First-principles data

SbTeSe (C2/m)
functional: r²SCAN+rVV10
unit cell volume: 368.0 Å³
number of formula units Z: 4